Formula & Symmetry & Functional & Remark & Net moment per formula unit [μB] \\
\hline
trigonal CaAlAsS & P3m1, No. 156 & r²SCAN & - & 0.00 \\
YBiAl2S6 & Pmn21 & r²SCAN & - & 0.00 \\
tetragonal Ce$_2$BiTe & P4/mmm, No. 123 & r2SCAN+rVV10 & the magnetic order is undecided & 0.00 \\
rhombohedral Cs$_3$Au$_3$As$_2$ & R-3m, No. 166 & GGA-PBE & - & 0.00 \\
orthorhombic SrMnO$_2$ & Pnma, No. 62 & r2SCAN+U & - & 0.00 \\
trigonal AgBi$_4$Te$_2$ & P-3m1, No. 164 & r2SCAN+rVV10 & - & 0.00 \\
monoclinic BaY$_2$Te$_4$ & C2/m, No. 12 & r2SCAN+rVV10 & - & 0.00 \\
tetragonal ReCr$_2$O$_6$ & P4$_2$/mnm, No. 136 & PBEsol+U & - & 7.00 \\
tetragonal Re$_4$Fe$_2$PtNi$_3$ & P4mm, No. 99 & GGA-PBEsol & another spin order may be lower & 4.25 \\
tetragonal TiCoNi$_2$ & P4/mmm, No. 123 & mBEEF & - & 0.85 \\
SmCu2Sn2 & P4/nmm, tetragonal & r²SCAN & 4f moments left out & 0.00 \\
monoclinic CaBr$_4$ & C2/m, No. 12 & r²SCAN & - & 0.00 \\
orthorhombic Zr$_2$Au$_3$Al$_4$ & Cmce, No. 64 & r²SCAN & - & 0.00 \\
rhombohedral Th$_3$AsN$_3$ & R3m, No. 160 & HSE & - & 0.00 \\
orthorhombic YZrIrO$_6$ & Pca2$_1$, No. 29 & HSE & - & 0.00 \\
Zr7SnO8Se8 & R3 & r2SCANh & - & 0.00 \\